First-principles data

At the r2SCAN level, Cs3Ag2Pb2Cl9 (Cmce) shows a m_h* along the heaviest direction of 16.38 m_e, a separation ΔE between the top valence band and the next lower band at the hole band edge of 0.38 eV, a minimum interband spacing to the next-higher band over near-edge electron states of 0.79 eV, a minimum splitting between the top two valence bands near the VBM of 0.27 eV, an absolute CBM offset between spin channels of 0.00 eV and a magnitude of the exchange splitting of the valence band edge of 0.00 eV. According to r²SCAN+rVV10, α-Cd3TeO6 has a m_h* along the heaviest direction of 3.06 m_e, a separation ΔE between the top valence band and the next lower band at the hole band edge of 0.05 eV, a minimum interband spacing to the next-higher band over near-edge electron states of 3.14 eV, a minimum splitting between the top two valence bands near the VBM of 0.00 eV, an absolute CBM offset between spin channels of 0.00 eV and a magnitude of the exchange splitting of the valence band edge of 0.00 eV. According to r2SCAN, K3CuO (Pm-3m) has a m_h* along the heaviest direction of 2.593 m_e, a separation ΔE between the top valence band and the next lower band at the hole band edge of 0.00 eV and a larger of the average electron and hole effective masses of 2.59 m_e. According to r²SCAN+rVV10, CaPbSb2Br4 (P21/m) (remark: or more) has a m_h* along the heaviest direction of 50 m_e. At the r2SCAN level, CsTe2O6 (R-3m) shows a m_h* along the heaviest direction of 2.96 m_e, a separation ΔE between the top valence band and the next lower band at the hole band edge of 1.83 eV, a minimum interband spacing to the next-higher band over near-edge electron states of 1.82 eV, a minimum splitting between the top two valence bands near the VBM of 1.72 eV, an absolute CBM offset between spin channels of 0.00 eV and a magnitude of the exchange splitting of the valence band edge of 0.00 eV. At the r2SCAN level, orthorhombic NaMg2InS4 (Cmmm) shows a m_h* along the heaviest direction of 1.90 m_e, a separation ΔE between the top valence band and the next lower band at the hole band edge of 0.46 eV, a minimum direct CB1–CB2 splitting near the CBM of 0.74 eV, a minimum splitting between the top two valence bands near the VBM of 0.04 eV, an absolute CBM offset between spin channels of 0.00 eV and a magnitude of the exchange splitting of the valence band edge of 0.00 eV. According to r2SCAN, trigonal Zn2P2Se6 (P-31m) has a m_h* along the heaviest direction of 1.64 m_e, a separation ΔE between the top valence band and the next lower band at the hole band edge of 0.77 eV, a minimum interband spacing to the next-higher band over near-edge electron states of 0.92 eV, a minimum splitting between the top two valence bands near the VBM of 0.49 eV and a ⟨m_h*⟩ parallel to the layers (r²SCAN) of 0.42 m_e. At the r2SCAN level, cubic K2AgAsCl6 (Fm-3m) shows a m_h* along the heaviest direction of 0.432 m_e, a separation ΔE between the top valence band and the next lower band at the hole band edge of 1.12 eV, a heaviest directional mass among electrons and holes of 0.43 m_e and a maximum DOS mass m_d* of the two carrier types of 1.16 m_e. According to r²SCAN+rVV10, trigonal GaSeBr (P3m1) has a m_h* along the heaviest direction of 4.78 m_e, a separation ΔE between the top valence band and the next lower band at the hole band edge of 0.00 eV, a minimum interband spacing to the next-higher band over near-edge electron states of 3.41 eV, a minimum splitting between the top two valence bands near the VBM of 0.00 eV and an average in-plane electron effective mass of 0.16 m_e. According to r²SCAN+rVV10, In2Te3 (Pmmn) has a m_h* along the heaviest direction of 13.84 m_e, a separation ΔE between the top valence band and the next lower band at the hole band edge of 0.07 eV, a minimum interband spacing to the next-higher band over near-edge electron states of 0.20 eV, a minimum splitting between the top two valence bands near the VBM of 0.00 eV and a mean in-plane effective mass of holes m_h* of 0.46 m_e. Experimentally, In2Te3 (α, F-43m) has a hole mass of 1.23 m_e (334 K, Hall effect). At the r²SCAN+rVV10 level, tetragonal Cs2TlSbI6 (I4/m) shows a m_h* along the heaviest direction of 0.18 m_e, a separation ΔE between the top valence band and the next lower band at the hole band edge of 1.50 eV, a minimum interband spacing to the next-higher band over near-edge electron states of 0.22 eV, a minimum splitting between the top two valence bands near the VBM of 1.39 eV and a larger of the average electron and hole effective masses of 0.20 m_e. At the r²SCAN+rVV10 level, tetragonal CrSnO2F (P4mm) shows a m_h* along the heaviest direction of 2.76 m_e, a separation ΔE between the top valence band and the next lower band at the hole band edge of 0.21 eV, a minimum interband spacing to the next-higher band over near-edge electron states of 0.53 eV and a minimum splitting between the top two valence bands near the VBM of 0.10 eV.